Calculated properties

Task: estimate the DFT (r2SCAN) result for RhBi2 [P21/c].
Answer: unit cell volume 298.1 Å³ and number of formula units Z 4

Q: What does DFT (r2SCAN) give for MnZrGe [Pnma, no. 62]?
A: The cell volume (Z = 4) is 204.7 Å³ and the volume per atom is 17.06 Å³.

Task: estimate the r2SCAN+rVV10 result for ScHfI6 [R3].
Answer: unit cell volume (hexagonal axes) 892.8 Å³ and number of atoms in the cell 24

Task: estimate the DFT (PBEsol) result for Al2Ga5InAs8 [C2, no. 5].
Answer: unit cell volume 746.8 Å³, number of atoms in the cell 32 and volume per atom 23.34 Å³

Q: What does DFT (PBEsol) give for AlGaNAs [P3m1, no. 156]?
A: The cell volume V is 64.23 Å³, the number of formula units Z is 1 and the volume per atom is 16.06 Å³.

Task: estimate the r2SCAN+U+rVV10 result for Co12Hg2Si16O41Cl8 [Cm, no. 8].
Answer: unit cell volume (Z = 2) 2743 Å³ and volume per atom 17.36 Å³

Task: estimate the SCAN result for Ti4SbN2S [P-6m2, no. 187].
Answer: cell volume 106.1 Å³ and number of atoms in the cell 8

Q: What does DFT (r2SCAN) give for Ho4PtTl [F-43m]?
A: The volume of the unit cell is 2527 Å³, the number of formula units Z is 16 and the volume per atom is 26.32 Å³.

Q: What does DFT (r2SCAN) give for Ga2Ru2BaC [P4/mmm, no. 123]?
A: The volume of the unit cell (Z = 1) is 104.2 Å³.

Q: What does PBE+D3(BJ) give for K2Cd2O3 [P21/c]?
A: The unit cell volume (Z = 2) is 259.6 Å³.

Task: estimate the hybrid DFT (HSE06) result for shortite Na2Ca2C3O9.
Answer: volume of the conventional unit cell (Z = 2) 391.0 Å³

Q: What does DFT (r2SCAN) give for ZnPdSc2 [Fm-3m, no. 225]?
A: The unit cell volume is 291.5 Å³ and the number of atoms in the cell is 16.

Task: estimate the rev-vdW-DF2 result for In2SeS [Pm, no. 6].
Answer: cell volume 455.6 Å³ and number of atoms in the cell 16

Q: What does DFT (PBEsol) give for Ta2Si3C5 [R3m]?
A: The unit cell volume (hexagonal axes) is 364.2 Å³ and the number of formula units Z is 3.

Task: estimate the rev-vdW-DF2 result for PtSnTiSe6 [P3m1, no. 156].
Answer: unit-cell volume 207.3 Å³ and number of formula units Z 1

Q: What does DFT (PBEsol) give for SrMg2InSn [I4mm]?
A: The cell volume is 272.9 Å³, the number of formula units Z is 2 and the volume per atom is 27.29 Å³.

Task: estimate the r2SCAN+rVV10 result for iridium(VI) oxide [R-3c, no. 167].
Answer: unit-cell volume (hexagonal axes) 251.0 Å³ and number of atoms in the cell 24

Task: estimate the PET-OMat-S (machine-learned potential) result for rocksalt copper(I) hydride.
Answer: cell volume V 59.14 Å³ and number of formula units Z 4

Q: What does MACE-MPA-0 (machine-learned potential) give for MgSnCd2O4 [Imm2, no. 44]?
A: The volume of the unit cell (Z = 2) is 291.4 Å³ and the volume per atom is 18.21 Å³.

Task: estimate the DFT (PBEsol) result for BaHf2O5 [C2/m].
Answer: unit cell volume (48 atoms) 703.8 Å³

Task: estimate the DFT (PBE) result for ReTi4 [I4/m, no. 87].
Answer: volume of the conventional unit cell (10 atoms) 165.8 Å³

Task: estimate the PET-OMAD-S+D3(BJ) (machine-learned potential) result for BaSiP2O8 [C2/m, no. 12].
Answer: unit cell volume 292.7 Å³ and number of atoms in the cell 24

Task: estimate the hybrid DFT (HSE06) result for NbW2Ta [Pm, no. 6].
Answer: unit-cell volume 66.74 Å³ and number of formula units Z 1

Task: estimate the hybrid DFT (HSE06) result for niobium monophosphide [Pnma, no. 62].
Answer: cell volume (8 atoms) 128.3 Å³